At the r2SCAN level, Y3Cu4Sn2Si2 (space group Immm, #71) shows an ε_2 at 3 eV excluding the intraband (Drude) term of 15 and an ε_2 at 5 eV excluding the intraband (Drude) term of 9.4.

According to rev-vdW-DF2, K3Au3Sb2 (space group R-3m) has a computed smallest valence-to-conduction band separation at the same k-point of 1.00 eV.

At the HSE06 level, PtGeO4 (space group I4_1md, #109) shows a computed smallest valence-to-conduction band separation at the same k-point of 2.83 eV.

According to PBEsol, Hf4Ta8BiSb2As (space group Pmm2) has a crystal density of 14.48 g cm⁻³, an E_hull (compound itself excluded from the hull) of 49 meV atom⁻¹ and a DOS at E_F of 0.45 per eV per atom.

At the r2SCAN+U+rVV10 and HSE06 level, Cs3Fe2Br9 (space group P6_3/mmc, #194) shows a high-frequency dielectric constant ε_∞ of 3.62, a lattice contribution to the permittivity ε_latt of 2.99, a refraction index of 1.90, an optical birefringence of 0.035, an optical reflectivity at photon energies below E_g of 0.097 and a high-frequency polarizability α_∞ of 50.8 Å³ per formula unit.

According to r2SCAN+rVV10, beta-zirconium nitride chloride has a slope of E_g versus pressure of -22.5 meV/GPa, a computed volume deformation potential of the band gap a_V of 0.90 eV, a computed volume deformation potential of the minimum direct band gap of -0.43 eV and a bulk modulus (K) of 39.9 GPa.

According to r2SCAN+rVV10, from the Fermi surface, Y2Rh3Sn5 (space group Cmc21) has a mean free-carrier plasma frequency ω_pl of 3.21 eV.

At the r2SCAN+rVV10 level, Ag2HgGeSe4 (space group I-42m, #121) shows an average atomic basin volume of silver from Bader analysis of 23.3 Å³, an average atomic basin volume of mercury from Bader analysis of 27.1 Å³, an average atomic basin volume of germanium from Bader analysis of 16.3 Å³ and an average atomic basin volume of selenium from Bader analysis of 29.7 Å³.

According to r2SCAN with HSE06 band edges, a substitutional Al impurity at the Zr site in Bi2ZnZrO6 (space group R3, #146) (in the growth regime where the defect forms most readily) has an E_form (E_F at midgap) of -0.07 eV.

At the r2SCAN level, TiFePd4 (space group Cmmm, #65) shows a worst-axis ρ_0λ of 19.9 ×10⁻¹⁶ Ω m² and a current spin polarization of -12 %.

At the r2SCAN level, Ba2Rh3InSn4 (space group P-4m2, #115) shows a λ at the reflectance dip of 700 nm and a reflectance at the dip of 55 %.

At the HSE06 level, Pt3CuAl2 (space group P4/mmm, #123) shows a mean density of states in a window of roughly ±0.4 eV centred on E_F of 0.240 states/eV per atom.

At the r2SCAN + SOC level, Rb2ZrS4 (space group Pbca, #61) shows a spin splitting of the valence band of 0.00 meV, a spin-splitting parameter α of the valence band of 0.00 eV Å, a spin splitting Δ_CB of 0.00 meV and a CB spin-splitting coefficient α of 0.00 eV Å.

According to Boltzmann equation in PET-MAD, on a structure that the potential relaxed and DFT didn't, HgCdTe2 (space group R3m, #160) (temperature: 300) has a relative coherence contribution to the lattice thermal conductivity at 300 K (BTE, machine-learned potential) of 4.76 %, a relative weight of the four-phonon channel in the scattering of phonons that carry heat, from MLIP-based Boltzmann transport at 300 K of 43.0 %, a κ-weighted median phonon MFP (MLIP, BTE, 300 K) of 57.6 nm, a lattice contribution to the a-axis thermal conductivity at 300 K (MLFF + BTE) of 1.48 W/m·K, a MLIP-BTE κ_l ∥ b at 300 K of 1.48 W/m·K and a c-axis κ_lat at 300 K from Boltzmann transport with a machine-learned force field of 1.46 W/m·K.

At the r2SCAN level, Sn4BiAs2 (space group P1, #1) (remark: doubtful: it includes the strain energy of another functional's geometry) shows a heat of formation of 0.03 eV per atom.

According to a dielectric-dependent hybrid + SOC, KTa0.25Nb0.75O3/PbHfO3 on KTa0.25Nb0.75O3(001) has a VBO (KTa0.25Nb0.75O3 relative to PbHfO3) of -0.737 eV, a computed band gap of KTa0.25Nb0.75O3 of 3.019 eV and a computed band gap of PbHfO3 of 3.055 eV.